DFT results

| formula | space group | system | theory | remark | result |
|---|---|---|---|---|---|
| BaSi2O2N2 | Pbcn | F on O's site, in the growth that favours it most | r2SCAN with HSE06 band edges | further charges may be stable | E_form at the VBM (q = +1) -2.31 eV; E_form at the VBM (q = -1) 6.38 eV |
| HfFe₆Ge₆ | No. 191 | - | r2SCAN meta-GGA | - | d ln μ/d ln V of the magnetic moment μ 0.84; bulk modulus 144 GPa |
| Sc₂S₃ | No. 15 | 300 K | r2SCAN meta-GGA | - | cutoff frequency for 50% of the phonon heat transport in 100 nm grains 82 cm⁻¹; cutoff frequency for 90% of the phonon heat transport in 100 nm grains 215 cm⁻¹ |
| Ge(TeO₃)₂ | No. 14 | Cr substitutional on Te (CrTe) | r2SCAN with HSE06 band edges | - | (+/2+) thermodynamic transition level above the valence band edge 1.17 eV; (+/2+) thermodynamic transition level below the conduction band edge 4.21 eV; (0/+) thermodynamic transition level above the valence band edge 2.29 eV; (0/+) thermodynamic transition level below the conduction band edge 3.09 eV; (−/0) thermodynamic transition level above the valence band edge 2.77 eV; (−/0) thermodynamic transition level below the conduction band edge 2.61 eV |